Computed values

amorphous Se0.45Te0.4Ge0.1As0.05 was studied in r2SCAN+rVV10 (remark: a learned potential made the glass; this method failed its lab check; its conductivities tend to be low), where its AF thermal conductivity at 600 K equals 0.128 W/m-K.
amorphous Te0.7Sb0.18Si0.07Se0.05 was studied in r2SCAN+rVV10 (remark: a learned potential made the glass; this method failed its lab check; its conductivities tend to be low), where its AF thermal conductivity at 100 K equals 0.130 W/m-K, its AF thermal conductivity at 150 K equals 0.134 W/m-K, its AF thermal conductivity at 200 K equals 0.136 W/m-K, its AF thermal conductivity at 250 K equals 0.137 W/m-K, its AF thermal conductivity at 400 K equals 0.138 W/m-K and its AF thermal conductivity at 500 K equals 0.138 W/m-K.
amorphous Hf93Al7 oxide was studied in r2SCAN+rVV10 (remark: a learned potential made the glass; this method failed its lab check; its conductivities tend to be low), where its AF thermal conductivity at 100 K equals 0.421 W/m-K, its AF thermal conductivity at 150 K equals 0.584 W/m-K, its AF thermal conductivity at 200 K equals 0.712 W/m-K, its AF thermal conductivity at 250 K equals 0.806 W/m-K, its AF thermal conductivity at 400 K equals 0.961 W/m-K and its AF thermal conductivity at 500 K equals 1.01 W/m-K.
amorphous Ta91Hf9 oxide was studied in r2SCAN+rVV10 (remark: a learned potential made the glass; this method failed its lab check; its conductivities tend to be low), where its AF thermal conductivity at 100 K equals 0.358 W/m-K, its AF thermal conductivity at 150 K equals 0.480 W/m-K, its AF thermal conductivity at 200 K equals 0.568 W/m-K, its AF thermal conductivity at 250 K equals 0.633 W/m-K, its AF thermal conductivity at 400 K equals 0.746 W/m-K and its AF thermal conductivity at 500 K equals 0.784 W/m-K.
Within r2SCAN+rVV10, amorphous Ta0.52Ti0.21Ge0.2Hf0.07Ox (remark: a learned potential made the glass; this method failed its lab check; its conductivities tend to be low) is found to have an AF thermal conductivity at 100 K of 0.354 W/m-K, an AF thermal conductivity at 150 K of 0.480 W/m-K, an AF thermal conductivity at 200 K of 0.571 W/m-K, an AF thermal conductivity at 250 K of 0.639 W/m-K, an AF thermal conductivity at 400 K of 0.758 W/m-K and an AF thermal conductivity at 500 K of 0.798 W/m-K.
amorphous Se0.43S0.3As0.27 was studied in r2SCAN+rVV10 (remark: a learned potential made the glass; this method failed its lab check; its conductivities tend to be low), where its AF thermal conductivity at 100 K equals 0.133 W/m-K, its AF thermal conductivity at 150 K equals 0.140 W/m-K, its AF thermal conductivity at 200 K equals 0.143 W/m-K, its AF thermal conductivity at 250 K equals 0.144 W/m-K, its AF thermal conductivity at 400 K equals 0.146 W/m-K and its AF thermal conductivity at 500 K equals 0.147 W/m-K.
amorphous Ta0.59Al0.41Ox was studied in r2SCAN+rVV10 (remark: a learned potential made the glass; this method failed its lab check; its conductivities tend to be low), where its AF thermal conductivity at 100 K equals 0.343 W/m-K, its AF thermal conductivity at 150 K equals 0.482 W/m-K, its AF thermal conductivity at 200 K equals 0.585 W/m-K, its AF thermal conductivity at 250 K equals 0.663 W/m-K, its AF thermal conductivity at 400 K equals 0.801 W/m-K and its AF thermal conductivity at 500 K equals 0.848 W/m-K.
Within r2SCAN+rVV10, amorphous tin gallium indium oxide (Ga/(Sn+Ga+In) = 0.35, In/(Sn+Ga+In) = 0.28) (remark: a learned potential made the glass; this method failed its lab check; its conductivities tend to be low) is found to have an AF thermal conductivity at 600 K of 0.914 W/m-K.
amorphous Sb24Se28Te28S20 was studied in r2SCAN+rVV10 (remark: a learned potential made the glass; this method failed its lab check; its conductivities tend to be low), where its AF thermal conductivity at 100 K equals 0.136 W/m-K, its AF thermal conductivity at 150 K equals 0.143 W/m-K, its AF thermal conductivity at 200 K equals 0.145 W/m-K, its AF thermal conductivity at 250 K equals 0.147 W/m-K, its AF thermal conductivity at 400 K equals 0.148 W/m-K and its AF thermal conductivity at 500 K equals 0.149 W/m-K.
amorphous SiO2-PbO (molar ratio 48:52) was studied in r2SCAN+rVV10 (remark: a learned potential made the glass; this method failed its lab check; its conductivities tend to be low), where its AF thermal conductivity at 100 K equals 0.236 W/m-K, its AF thermal conductivity at 150 K equals 0.300 W/m-K, its AF thermal conductivity at 200 K equals 0.344 W/m-K, its AF thermal conductivity at 250 K equals 0.376 W/m-K, its AF thermal conductivity at 400 K equals 0.431 W/m-K and its AF thermal conductivity at 500 K equals 0.451 W/m-K.
Within r2SCAN+rVV10, amorphous Si0.27Al0.21Te0.52Ox (remark: a learned potential made the glass; this method failed its lab check; its conductivities tend to be low) is found to have an AF thermal conductivity at 100 K of 0.303 W/m-K, an AF thermal conductivity at 150 K of 0.394 W/m-K, an AF thermal conductivity at 200 K of 0.456 W/m-K, an AF thermal conductivity at 250 K of 0.500 W/m-K, an AF thermal conductivity at 400 K of 0.575 W/m-K and an AF thermal conductivity at 500 K of 0.600 W/m-K.
Within r2SCAN+rVV10, amorphous In0.73W0.17Al0.1Ox (remark: a learned potential made the glass; this method failed its lab check; its conductivities tend to be low) is found to have an AF thermal conductivity at 600 K of 0.773 W/m-K.